Calculated properties

ScInSnAl (space group Pmmm) by DFT-HSE06 -> formation enthalpy -0.3 eV per atom
CaSc₂S₄ (space group Fd3̄m) by DFT-r2SCAN -> formation enthalpy -2.2 eV per atom
Ni2Ge (space group P-62m) by SCAN+rVV10 -> formation enthalpy -0.4 eV per atom; vs experimental value: Ni2Ge (Pnma): formation enthalpy = -110.1 kJ/mol, or -0.3804 eV/atom
Ru2AuAl3 (space group P4/mmm) by WC -> formation enthalpy -0.6 eV per atom
InGaY₄As₆ (space group Cm) by MS0 (remark: doubtful: it includes the strain energy of another functional's geometry) -> formation enthalpy -0.9 eV per atom
BaSiI (space group I4̄) by DFT-r2SCAN -> formation enthalpy -1.2 eV per atom
In2Al5P4As3 (space group R3m) by DFT-r2SCAN -> formation enthalpy -0.6 eV per atom
Ca2AlO3Br (space group P4/nmm) by r2SCAN+rVV10 -> formation enthalpy -3.1 eV per atom
TiFe2Si3 (space group Cmmm) by PET-OMat-S (machine-learned potential) -> formation enthalpy -0.3 eV per atom
Ti6RhAs2 (space group P-62m) by DFT-r2SCAN -> formation enthalpy -0.8 eV per atom
Y₆LuScO₂ (space group Fm3̄m) by DFT-r2SCAN -> formation enthalpy -1.2 eV per atom
Pb3Zn3Se4Te2 (space group P3m1) by PET-OMAD-S (machine-learned potential) -> formation enthalpy -0.4 eV per atom
MgInGa₂ (space group Pmmn) by DFT-r2SCAN -> formation enthalpy 0.0 eV per atom
Hf2VNi9 (space group P4/mmm) by DFT-r2SCAN -> formation enthalpy -0.3 eV per atom
Na₂BaCaBr₆ (space group R3) by r2SCAN+rVV10 -> formation enthalpy -2.1 eV per atom
Ba₂Pt₃CuSn₄ (space group P4̄m2) by DFT-r2SCAN -> formation enthalpy -0.7 eV per atom
CoGa₄N₅ (space group P3m1) by DFT-PBEsol -> formation enthalpy -0.4 eV per atom
Pb₄Fe₃ScO₄(BO₃)₄ (space group P2₁/c) by r2SCAN+U+rVV10 -> formation enthalpy -2.2 eV per atom
Co₂Ni (space group Pnma) by DFT-r2SCAN (remark: doubtful: it includes the strain energy of another functional's geometry) -> formation enthalpy 0.0 eV per atom
Ni₂AgSn₄ (space group R3̄m) by PET-OMat-S (machine-learned potential) -> formation enthalpy -0.2 eV per atom
La₃RhAg (space group Cmcm) by DFT-r2SCAN -> formation enthalpy -0.4 eV per atom
Ca3Sn4Te8 (space group C2/m) by r2SCAN+rVV10 -> formation enthalpy -0.9 eV per atom
Ba₈Sr₆Ir (space group R3̄) by DFT-r2SCAN -> formation enthalpy -0.1 eV per atom
V₅Ni (space group P2/m) by PET-OMat-S (machine-learned potential) -> formation enthalpy -0.1 eV per atom